{"formula": "PtRh₂ScB", "sg": "P4/mmm, no. 123", "case": "at the lattice parameters of ScRh₂NiB", "xc": "MS2", "density of states N(E) averaged over approximately EF ± 0.2 eV [states/eV per atom]": 0.081}